IrB3S3 [R3m]; r²SCAN; cell volume (hexagonal axes): 256.6 Å³; number of atoms in the cell: 21
Sr2P7Br [P213]; r²SCAN; conventional cell volume: 968.0 Å³; number of formula units Z: 4; volume per atom: 24.20 Å³
Al2CoFe [P4/mmm]; GGA-PBEsol; cell volume (Z = 1): 45.45 Å³; volume per atom: 11.36 Å³
α'-Sr2SiO4 [Pnma]; r²SCAN; unit cell volume (Z = 4): 389.2 Å³; volume per atom: 13.90 Å³